## Mg3NF3 (Pm-3m)
r2SCAN results
mean Bader basin volume V_Bader of Mg: 4.7 Å^3
mean Bader basin volume V_Bader of N: 18.1 Å^3
mean Bader basin volume V_Bader of F: 14.1 Å^3

## Ag2O3 (Fdd2), (110) surface plane, 8.1 Å thick film
r2SCAN results
calculated E_gap: 0.00 eV

## Ag2CdSnSeS3 (Cm), Ag vacancy, growth conditions most conducive to defect formation
r2SCAN+rVV10 with HSE06 band edges results
defect formation enthalpy with the Fermi energy at midgap: 0.54 eV

## Ca3Al2Ge2 (Immm)
r2SCAN results
ε2^inter(3 eV): 14
ε2^inter(5 eV): 5.6

## C20H36N6NiS2 (P-1)
HSE06 results
calculated E_gap: 3.73 eV

## HfC on top of SiGe(100)
r2SCAN with HSE06 band edges results
remark: this method failed its lab check
Ec − EF at the interface: 0.65 eV
EF − Ev at the interface: 0.39 eV

## SrMgSn(PO4)2 (P-1)
r2SCAN shifted to the HSE06 gap results
589 nm refractive index along an indicatrix axis inclined at 36° to b: 1.73
RI at 589 nm (21° from the c axis): 1.74
refractive index at 589 nm for light polarized at 35° to a: 1.77

## I41md NbAs(101) on I-4 BPO4(100)
r2SCAN+rVV10 results
shortest interatomic distance across the interface: 2.16 angstrom
dipole-induced potential shift at the interface: -0.71 eV

## Zr4S3SeTe4 (P3m1), in the Sn4S3SeTe4 lattice
r2SCAN+rVV10 results
lowest zone-center optical phonon frequency (negative if imaginary): 15.02 cm-1

## Be2SnGeAs4 (I-4)
HSE06 results
calculated E_gap: 1.33 eV

## SrS (Pm-3m), electrons
r2SCAN + SOC results
(PF/τ)_max (300 K): 10 ×10¹⁰ W/(m K² s)
(PF/τ)_max (600 K): 36 ×10¹⁰ W/(m K² s)
(PF/τ)_max (900 K): 69 ×10¹⁰ W/(m K² s)

## Na3PbF7 (Cm)
r2SCAN results
average partial charge on sodium by Bader partitioning: 0.91 e
average partial charge on lead by Bader partitioning: 2.50 e
average partial charge on fluorine by Bader partitioning: -0.75 e

## NaYSi2O6 (P2_1/c)
r2SCAN results
closest Si–O contact distance: 1.59 angstrom
closest Y–O contact distance: 2.21 angstrom
closest Na–O contact distance: 2.31 angstrom

## K2Zn2GaBi3 (Cmcm)
r2SCAN+rVV10 results
volume per atom: 37.0 Å^3/atom

## rhombohedral TlSbTe2(10-14)/cubic BaZrO3(110) stack
r2SCAN+rVV10 results
work of separation: 0.657 J m-2
shortest interatomic distance across the interface: 2.01 angstrom
dipole-induced potential shift at the interface: 0.270 eV

## Pd2InGa (P21)
r2SCAN results
reflectance at a wavelength of 450 nm: 53 %
reflectance at a wavelength of 550 nm: 62 %
reflectance at a wavelength of 633 nm: 62 %
reflectance at a wavelength of 650 nm: 61 %